Computed values

Compound; Symmetry; Case; Method; Result
AlMnSi; Fdd2; no spin; r²SCAN; "density 5.11 g/cm³; E_coh per atom 4.06 eV/atom"
Be₃O₄Sr; P6̄2c; -; r²SCAN; CBM effective mass 0.52 m0
CsIO₆Pb; P312; -; an optimally tuned hybrid (PBE-based); "tuned short-range Fock exchange fraction α 24.3 %; Wannier function spread (tuning orbital) 3.08 Å²"
W2FeSi2; Immm; -; r²SCAN; "density 12.23 g/cm³; E_coh per atom 6.07 eV/atom; DOS at EF 0.45 per eV per atom"